DFT results

## Br5IRb2Tc (space group I4mm)
r²SCAN+rVV10 results
average net Bader charge per Rb atom: 0.86 e
average net Bader charge per Tc atom: 1.36 e
average net Bader charge per I atom: -0.41 e
average net Bader charge per Br atom: -0.54 e

## Cl6NaNpTl2 (space group C2/m)
r²SCAN+rVV10 results
formation energy from the elements: -1.89 eV/atom